Computed values

Pd8ZnIn2 [C2/m] was studied in r2SCAN, where its unit cell volume equals 344.3 Å³ and its number of formula units Z equals 2.
Within r2SCAN, Pb2SiTeSe3 [P2_1/m, monoclinic] is found to have a unit cell volume (14 atoms) of 416.3 Å³.